Computed values

Within DFT-PBEsol, AlHf2Nb (#63) (uniaxially strained by -1% along [001]) is found to have a mean density of states in a window of roughly ±0.2 eV centred on EF of 0.800 states/eV per atom, an elastic strain energy of 0.922 meV/atom and a uniaxial stress (+ tensile, − compressive) of -1.581 GPa.